Computed values

## LiScTi2O6 [Pmc21]
SevenNet-l3i5 (machine-learned potential) results
cell volume (20 atoms): 209.0 Å³

## Mo$_{3}$FeAl$_{2}$C$_{2}$ [Cm, #8]
r2SCAN meta-GGA results
remark: doubtful: a missing or small moment may come from starting with too little spin, or none
cell volume: 200.9 Å³
number of atoms in the cell: 16

## Nb6VPt [Pm-3]
DFT (PBEsol) results
cell volume: 134.7 Å³
number of atoms in the cell: 8

## Hf$_{4}$CN$_{3}$ [Pm-3m, #221]
PET-MAD-S 1.6 (machine-learned potential) results
unit cell volume (8 atoms): 94.80 Å³

## Hf$_{2}$FeIr$_{3}$ [Cmmm, #65]
DFT (PBEsol) results
unit cell volume (12 atoms): 184.4 Å³

## BaSrWMoO$_{8}$ [I-4, #82]
HSE06 hybrid DFT results
conventional cell volume (24 atoms): 381.1 Å³

## NiPtSb$_{2}$ [P-3m1, #164]
r2SCAN+rVV10 results
unit cell volume: 74.97 Å³
number of formula units Z: 1
volume per atom: 18.74 Å³

## SnAs$_{2}$Te$_{4}$ [C2/m, #12]
rev-vdW-DF2 results
cell volume (14 atoms): 408.2 Å³

## Ta2Pb [Cmcm]
r2SCAN meta-GGA results
volume of the conventional unit cell (Z = 4): 235.5 Å³

## NbSi$_{2}$O$_{6}$ [P-31m, #162]
DFT (PBEsol) results
unit cell volume (9 atoms): 82.26 Å³

## GeSb$_{2}$S$_{4}$ [R3m, #160]
rev-vdW-DF2 results
volume of the unit cell (hexagonal axes, 21 atoms): 488.5 Å³
volume per atom: 23.26 Å³

## AgH3NI [P21/m]
TM results
cell volume: 181.5 Å³
number of formula units Z: 2

## Sc12Ni6Pt [Im-3]
r2SCAN meta-GGA results
volume of the conventional unit cell: 703.8 Å³
number of atoms in the cell: 38
volume per atom: 18.52 Å³

## calcium hexafluorozirconate [R-3, #148]
r2SCAN+rVV10 results
volume of the conventional unit cell (hexagonal axes, Z = 3): 381.4 Å³

## CrVSCl$_{3}$ [C2/c, #15]
r2SCAN+U+rVV10 results
unit cell volume: 465.4 Å³
number of atoms in the cell: 24

## Ti3Mo2Pd [P4/mmm]
DFT (PBEsol) results
cell volume (Z = 1): 91.76 Å³

## CsBaCl$_{3}$ [Pm-3m, #221]
r2SCAN0 results
volume of the conventional unit cell (Z = 1): 214.1 Å³
volume per atom: 42.82 Å³

## C$_{2}$H$_{8}$BiGeNS$_{4}$ [P2$_{1}$, #4]
r2SCAN+rVV10 results
unit-cell volume: 465.5 Å³
number of formula units Z: 2

## YScSb [P4/nmm]
HSE06 hybrid DFT results
cell volume V (6 atoms): 152.7 Å³

## Sn$_{3}$Si$_{5}$ [P-43m, #215]
PET-OMat-S (machine-learned potential) results
unit cell volume: 206.4 Å³
number of formula units Z: 1

## InAl$_{3}$Ga$_{3}$P$_{4}$Sb$_{3}$ [Cm, #8]
SevenNet-0+D3(BJ) (machine-learned potential) results
cell volume: 671.1 Å³
number of atoms in the cell: 28

## bismuth oxytelluride [I4/mmm, #139]
r2SCAN+rVV10 results
volume of the unit cell: 201.1 Å³
number of atoms in the cell: 10

## K2LiGaF6 [Fm-3m]
vdW-DF3-opt2 results
cell volume (40 atoms): 503.6 Å³

## InGaSe$_{2}$ [R3m, #160]
r2SCAN+D3(BJ) results
unit cell volume (hexagonal axes): 322.3 Å³
number of formula units Z: 3
volume per atom: 26.86 Å³